Calculations on MgEuCsS3 [#63] with r2SCAN+rVV10 yield a cell volume per atom of 29 A^3/atom. With DFT-r2SCAN, we obtain for MoLaO4Br [#7] a computed band gap of the nonpolar reference structure of 2.28 eV. With HSE06+D3(BJ), we obtain for In3AsS2Se4 [Cm] a ΔE_f of -0.6 eV/atom. Calculations on Ti3TaSi4C8 [#160] with DFT-PBEsol yield a density of states within about 0.4 eV of the Fermi energy of 0.177 states/eV per atom. Calculations on InHfRu2 [#123] with DFT-r2SCAN yield an Im ε_inter at ħω = 0.5 eV of 36, an Im ε_inter at ħω = 0.75 eV of 18, an Im ε_inter at ħω = 1 eV of 8.9, an Im ε_inter at ħω = 1.25 eV of 11, an Im ε_inter at ħω = 1.5 eV of 10 and an Im ε_inter at ħω = 2 eV of 16. Calculations on In7IrVO8 [F-43m] with r2SCAN shifted to the HSE06 gap yield a 589 nm absorption coefficient due to k-conserving transitions of 0.019 per μm and a photovoltaic efficiency limit of a 0.5 μm film from direct optical transitions of 7.2 %. With r2SCAN with HSE06 band edges, we obtain for a C atom occupying a N lattice site (C_N) in BeLiN [#14] a (0/-) charge transition level above the VBM of 2.07 eV and a (0/-) charge transition level below the CBM of 1.83 eV. With r2SCAN + SOC, we obtain for Hf2N2S [#71] an E_g (r2SCAN+SOC) of 2.48 eV. With DFT-r2SCAN, we obtain for AlLiSi [#216] a vibrational free energy F_vib at T = 50 K of 55 meV per atom, a vibrational free energy F_vib at T = 100 K of 54 meV per atom, a vibrational free energy F_vib at T = 200 K of 46 meV per atom, a vibrational free energy F_vib at T = 298 K of 30 meV per atom, a vibrational free energy F_vib at T = 600 K of -59 meV per atom and a vibrational free energy F_vib at T = 1000 K of -235 meV per atom. Calculations on Na2PbHgCl6 [R3] (-1.5% uniaxial strain along [1-100]) with HSEsol+SOC yield a computed electronic band gap of 3.1 eV. Calculations on Ba2Au4Ga3Al [P-4m2] with DFT-r2SCAN yield a number of 4p electrons per gallium atom in filled states of 2.5, an occupied Ga 4p band center relative to the Fermi level of -2.84 eV, a number of 3p electrons per aluminum atom in filled states of 2.4 and an occupied Al 3p band center relative to the Fermi level of -2.91 eV. Calculations on SnIn3Ir2Ba2 [#8] with DFT-r2SCAN yield a C44 of 53.7 GPa, a C55 of 28.6 GPa, a C66 of 25.7 GPa, a C15 of 0.0 GPa, a C25 of 1.6 GPa and a C35 of -0.4 GPa. Calculations on KBiSO4Cl2 [#19] with DFT-r2SCAN (remark: signs depend on the cell's orientation) yield a piezoelectric stress coefficient e14 of -0.06 C/m2, a piezoelectric stress coefficient e25 of 0.15 C/m2 and a piezoelectric stress coefficient e36 of 0.16 C/m2. With DFT-r2SCAN, we obtain for Ti2Pr2O5S2 [#139] (remark: doubtful: so small a gap may close between the k-points) a computed electronic band gap of 0.1 eV. With r2SCAN+D3(BJ), we obtain for Ga5InTeSe5 [#8] a hole effective mass (harmonic mean over directions) of 0.300 m0. Calculations on Al7MgLa2 [#115] with DFT-r2SCAN yield a N_5d(E_F) of La in states/(eV·La atom) of 0.99, a N_4f(E_F) of La in states/(eV·La atom) of 0.20 and a N_3p(E_F) of Al in states/(eV·Al atom) of 0.29. Calculations on Ga3InBa [#119] with DFT-HSE06 yield a softest optical mode frequency at q = 0 (negative if unstable) of 30.30 cm-1. Calculations on SrGeSe2 [Pnma] with r2SCAN+rVV10 yield a magnetic moment per atom of 0.0 Bohr magnetons per atom. With r2SCAN+rVV10, we obtain for the tetragonal CaMoO4(112)/tetragonal Zr3GeO8(001) interface, lattice match 2 a work of separation W_sep of 1.16 J/m^2, a minimum atom–atom distance between film and substrate of 2.18 Å and a potential step due to the interface dipole of -0.572 eV. With r2SCAN+rVV10, we obtain for the (110) surface of Nb2Ru6B [Fm-3m] a WF of 4.3 eV. With DFT-r2SCAN, we obtain for Sn5Pd2Mg4 [#10] an unscreened plasma energy of the conduction electrons of 6.06 eV, a smallest eigenvalue of the unscreened plasma frequency tensor of 4.67 eV, a lowest plasmon frequency of 13.31 eV, a LSPR quality factor −ε′/ε″ (λ = 633 nm) of 0.98, a solar absorptance of an opaque sample of 21 % and a visible light transmission (VLT) through a 10 nm film of 18 %. Calculations on NbPS [#71] with DFT-r2SCAN yield a mean atoms-in-molecules (AIM) charge on Nb of 1.64 e, a mean atoms-in-molecules (AIM) charge on P of -0.70 e and a mean atoms-in-molecules (AIM) charge on S of -0.94 e. Calculations on free carriers (electrons) in Ca2NH [#227] with r2SCAN + SOC yield an absolute Seebeck coefficient S(T = 600 K) at doping level N = 1e+18 cm⁻³ of -654 μV K⁻¹, an absolute Seebeck coefficient S(T = 600 K) at doping level N = 1e+19 cm⁻³ of -456 μV K⁻¹, an absolute Seebeck coefficient S(T = 600 K) at doping level N = 1e+20 cm⁻³ of -263 μV K⁻¹ and an absolute Seebeck coefficient S(T = 600 K) at doping level N = 1e+21 cm⁻³ of -107 μV K⁻¹. Calculations on Al2Co3V [#123] with DFT-r2SCAN yield a cell volume per atom of 12 A^3/atom. Calculations on Zn3AuNi2Zr3 [#189] with DFT-r2SCAN yield a C11 of 226 GPa, a C12 of 95.2 GPa, a C13 of 116 GPa, a C33 of 175 GPa and a C44 of 72.1 GPa. With DFT-r2SCAN, we obtain for ScLi3P2 [#164] a convex hull distance ΔE_hull of 29 meV per atom, a cohesive energy (E_coh) of 3.66 eV/atom and a density of 2.42 g/cm³. With DFT-r2SCAN, we obtain for delafossite CoPdO2 [#166] (-1.2% equibiaxial strain in (0001)) a perpendicular strain ε_⊥ along the (0001) normal of 0.565 %. With r2SCAN+rVV10, we obtain for amorphous Zr0.53Al0.36Ta0.11O1.88 (remark: a learned potential made the glass; this method failed its lab check; its conductivities tend to be low) an Allen-Feldman thermal conductivity at 600 K of 1.19 W/m·K. With DFT-r2SCAN, we obtain for Au3CuY3CaSi4 [#12] a cell volume per atom of 20 A^3/atom. Calculations on K2CaVF6 [Fm-3m] with r2SCAN+U yield a valence-band separation E_v1 − E_v2 within the VBM spin channel of 0.00 eV. With DFT-r2SCAN, we obtain for Cu5Zn7 [C2/m] a reflectance at 450 nm of 60 %, a reflectance at 550 nm of 59 %, a reflectance at 633 nm of 76 % and a reflectance at 650 nm of 79 %. Calculations on YB12 in contact with H-terminated diamond(111) with DFT-r2SCAN yield an interfacial energy γ of 1.58 J/m^2.